DFT results

| formula | space group | case | theory | remark | result |
|---|---|---|---|---|---|
| orthorhombic CuSrBaS₃ | Cmcm, #63 | - | r2SCAN+rVV10 | - | elastic stiffness C44 2.9 GPa; elastic stiffness C55 26.4 GPa; elastic stiffness C66 30.1 GPa |
| monoclinic ZnSrAs₂O₇ | P2₁/c, #14 | - | r2SCAN shifted to the HSE06 gap | - | E_onset (direct absorption, α = 1/μm) 5.62 eV; calculated onset–gap separation (E_onset − E_gap) 0.51 eV; E_onset (direct absorption, α = 10/μm) 6.26 eV; direct-transition absorption coefficient α(589 nm) 0.00 per μm; η_max of an ideal 0.5 μm thick solar cell (direct transitions only) 0.0 % |
| hexagonal AlCrLa₃S₇ | P6₃, #173 | As-for-S substitution (AsS) (site 1 of 3), 1 out of 14 | r²SCAN | - | lattice parameter a 10.24 Å; lattice constant c 6.204 Å; average distance from the impurity site to its closest neighbour 2.305 Å; relative change in volume per atom 2.396 % |
| Ag2HgSiSe3Te | Cm | (010) surface, 12.5 Å film | mBEEF | - | calculated direct gap E_g,dir 1.093 eV |
| trigonal ZnCdMg₂Te₄ | P3m1, #156 | - | SCAN+rVV10 | - | calculated direct gap E_g,dir 1.455 eV |
| BaMnS2 | Pnma | - | r2SCAN+rVV10 and HSE06 | - | ν of the strongest IR band 302 cm⁻¹; infrared intensity I_IR of the strongest IR-active phonon 328 km/mol; total infrared intensity 1284 km/mol; highest LO frequency of the IR-active modes 411 cm⁻¹ |
| monoclinic TaGaCa₂O₆ | P2₁/c, #14 | at 600 kelvin | r²SCAN | - | phonon frequency at which cumulative κ_lat reaches 50% of the total 79 cm⁻¹; phonon frequency at which cumulative κ_lat reaches 90% of the total 308 cm⁻¹ |
| tetragonal Zn₇PtBa₂ | P4̄m2, #115 | - | r²SCAN | - | unscreened Drude plasma frequency ħω_p 4.39 eV; unscreened plasma energy (minimum over polarisation directions) 3.33 eV; energy of the lowest plasmon mode 10.13 eV; −ε′/ε″ (633 nm) 0.76; solar absorptivity of the opaque material 31 %; VLT (10 nm film) 31 % |
| orthorhombic Al₃BPAsSb₂ | Amm2, #38 | - | r²SCAN | - | average volume per atom 22.9 Å3/atom |
| trigonal AlLiRb₂F₆ | P3̄m1, #164 | (112̄0)-plane biaxial strain: -3% | HSE | - | lowest optical phonon frequency at Γ (imaginary shown as negative) 50.69 cm⁻¹ |
| Hf4Si2CP | P-3m1 | - | SevenNet-0 (machine-learned potential) | - | C44 109.2 GPa; ν_H 0.315; polycrystalline longitudinal sound velocity 5.046 km/s; transverse wave speed c_T in a polycrystalline solid 2.623 km/s; θ_D from the mean sound velocity 339.7 K |
| monoclinic TiMnTlCl₆ | Cc, #9 | - | r2SCAN+U+rVV10 | - | energy above the convex hull 24 meV/atom; volumetric mass density 3.47 g/cc; energy of formation including the spin-orbit interaction -1.621 eV atom⁻¹ |
| tetragonal SnZrS₄ | P4̄m2, #115 | - | r²SCAN | - | effective mass of electrons 0.44 m₀ |
| triclinic C₄H₆N₂O₆ | P1̄, #2 | - | r2SCAN+rVV10 shifted to the HSE06 gap | - | index of refraction at 63° to the b-axis for a wavelength of 589 nm 1.49; principal index of refraction at λ = 589 nm with vibration direction 37° from c 1.73; n(589 nm) at 29° from the a axis 1.80 |
| triclinic MoLuO₄Cl | P1̄, #2 | - | r²SCAN | - | mean Bader atomic volume of lutetium 12.1 Å^3; mean Bader atomic volume of molybdenum 10.8 Å^3; mean Bader atomic volume of oxygen 15.8 Å^3; mean Bader atomic volume of chlorine 29.8 Å^3 |
| rhombohedral MnZnS₂ | R3m, #160 | - | r²SCAN | - | energy above the convex hull 16 meV/atom; crystal binding energy relative to isolated atoms 3.69 eV atom⁻¹; volumetric mass density 3.74 g/cc |
| trigonal Ni₂CdK₃F₉ | P3̄m1, #164 | - | r2SCAN+U | - | calculated energy band gap 5.01 eV |
| orthorhombic CuYSrTe₂Se | Cmcm, #63 | - | HSE06 with spin–orbit coupling | - | σ/τ at zero doping and T = 600 K 6.8e-05 ×10¹⁸ per Ω m s; σ/τ at zero doping and T = 900 K 0.0047 ×10¹⁸ per Ω m s |
| tetragonal NH₄AgMoS₄ | I4̄, #82 | conduction-band electrons | HSE06 with spin–orbit coupling | - | thermopower at 900 K for a doping level of 1e+18 cm⁻³ -766 μV K⁻¹; thermopower at 900 K for a doping level of 1e+19 cm⁻³ -568 μV K⁻¹; thermopower at 900 K for a doping level of 1e+20 cm⁻³ -371 μV K⁻¹; thermopower at 900 K for a doping level of 1e+21 cm⁻³ -188 μV K⁻¹ |
| rhombohedral SnZrMn₂O₆ | R3, #146 | - | r2SCAN+U | - | energy above the convex hull 28 meV/atom; volumetric mass density 5.73 g/cc; energy of formation including the spin-orbit interaction -2.514 eV atom⁻¹ |
| hexagonal Cu₄Sr₅ | P6₃/mcm, #193 | - | r²SCAN | - | resistivity–mean free path product along the worst axis 35.7 ×10⁻¹⁶ Ω m² |
| Chevrel-phase Mo₆YSe₈ | - | - | r²SCAN | - | elastic stiffness C15 2.3 GPa |
| vacancy-ordered double perovskite cesium hexabromotellurate | Fm3̄m, #225 | at 300 kelvin | r2SCAN+rVV10 | - | lattice thermal conductivity 0.42 W m⁻¹ K⁻¹; isotopically pure lattice thermal conductivity 0.43 W m⁻¹ K⁻¹; lattice thermal conductivity κ_L for 100 nm grains 0.39 W m⁻¹ K⁻¹; phonon thermal diffusivity D_ph 0.37 mm²/s; isochoric heat capacity Cv 1.14 MJ/(m³ K); mode-heat-capacity-weighted average anharmonic linewidth as a percentage of frequency 6.8 |
| Mg2In3CrS8 | R-3m | - | r²SCAN | - | bulk modulus 75 GPa |
| orthorhombic Al₅GaLa₂ (010) | Amm2, #38 | 16.5-Å-thick slab | r2SCAN+SOC | doubtful | DOS within ~0.2 eV of E_F 0.454 states/eV per atom |
| Th3P4-type La₃Te₄ (100) | - | top layer half a layer of La, then 2 Te | r2SCAN+rVV10 | - | tensile surface stress τ averaged over in-plane directions 0.6 N/m |
| AlGaTe3 | Cc | +2% biaxial strain in the (100) plane | r²SCAN | - | lowest optical phonon frequency at Γ (imaginary shown as negative) 36.16 cm⁻¹ |
| NbSe2H | R3m | - | RPA@r2SCAN | - | formation energy -0.82 eV atom⁻¹ |
| tetragonal Al₂CuAgS₄ | I4̄2m, #121 | Mg-for-Cu substitution (MgCu), Δμ at the growth limit of lowest defect ΔH_f | r2SCAN with HSE06 band edges | further charges may be stable | formation energy E_f of the defect with charge +1 for a Fermi level at the top of the valence band -0.59 eV; formation energy E_f of the defect with charge -1 for a Fermi level at the top of the valence band 4.31 eV |
| rhombohedral PbCs₂Se₂O₈ | R3̄m, #166 | constrained to the Rb₂PbSe₂O₈ lattice | HSE06+BSE | - | exciton binding energy (lowest direct state) 1.375 eV; spectral position of the lowest-energy bright exciton 4.357 eV; refractive index at λ = 589 nm from the Bethe–Salpeter equation 1.978 |
| BaGa2O4 | P6322 | - | r²SCAN | - | formation energy -2.42 eV atom⁻¹ |
| triclinic P₂TeO₇ | P1̄, #2 | - | r²SCAN | - | bulk modulus 30 GPa |